Q: What does r2SCAN give for Li2SrHgF8 (P-1, triclinic)?
A: The electron band mass is 17.00 m0.

Task: estimate the r2SCAN result for CsRbCN2 (Cm, monoclinic).
Answer: electron band mass 0.59 m0

Q: What does PBEsol give for Cd4HgZnTe6 (P3m1, trigonal) (remark: doubtful: the gap is so narrow that the bands may be inverted)?
A: The electron band mass is 0.03 m0.

Q: What does r2SCAN+rVV10 give for PbGaCl3 (C2/m, monoclinic)?
A: The electron band mass is 0.73 m0.

Task: estimate the r2SCAN result for CaInSiH (P3m1, trigonal).
Answer: electron band mass 0.26 m0

Q: What does r2SCAN+rVV10 give for Sb2Te2Se (R3m)?
A: The electron band mass is 0.16 m0.

Q: What does r2SCAN give for K2Sc2As2O (I4/mmm, tetragonal)?
A: The electron band mass is 0.31 m0.

Q: What does r2SCAN give for Ba3V2O8 (C2/m) (remark: doubtful: two programs disagree under PBEsol)?
A: The electron band mass is 2.17 m0.